Simulation summary

Task: estimate the LDA result for YNi2P2 in I4/mmm.
Answer: formation energy -1.2 eV per atom

Q: What does r2SCAN give for SrAg2 in Imma?
A: The formation energy is -0.3 eV per atom.

Q: What does HSE06+D3 give for Hg2ICl in I4mm?
A: The formation energy is -0.5 eV per atom.

Task: estimate the PBE result for LuAgSn in P-62m.
Answer: formation energy -0.5 eV per atom

Task: estimate the HSE06 result for Ra2LuBiO6 in Fm-3m.
Answer: formation energy -2.4 eV per atom

Q: What does r²SCAN+rVV10 give for NaNbTe2 in P63/mmc?
A: The formation energy is -0.8 eV per atom.

Task: estimate the PBE result for SrSi6N8 in Imm2.
Answer: formation energy -1.1 eV per atom

Q: What does PBEsol give for TaNbMoP3 in P3m1?
A: The formation energy is -0.9 eV per atom.

Q: What does r2SCAN give for Cs2NbHO3 in Cm?
A: The formation energy is -2.0 eV per atom.

Q: What does r²SCAN+rVV10 give for LiVO2F2 in I41md?
A: The formation energy is -2.8 eV per atom.

Task: estimate the r²SCAN+U result for Ni3Co3O8 in R-3m.
Answer: formation energy -1.2 eV per atom

Task: estimate the r2SCAN result for Co3Ge in P63/mmc.
Answer: formation energy 0.1 eV per atom

Task: estimate the PBE+D3(BJ) result for BiCl3 in P-3.
Answer: formation energy -1.1 eV per atom
As measured, BiCl3 (phase not stated) has a formation enthalpy of -379.1 kJ/mol (298 K).

Task: estimate the r²SCAN+rVV10 result for NaBSe3 in Cc.
Answer: formation energy -0.5 eV per atom

Q: What does r²SCAN+U give for MoO3 in Cm (no spin)?
A: The formation energy is -1.9 eV per atom.
Experiment gives MoO3 (molybdite, Pnma) a formation enthalpy of -745.2 kJ/mol (298 K).

Q: What does r2SCAN give for Cs2KInP2 in Ibam?
A: The formation energy is -0.6 eV per atom.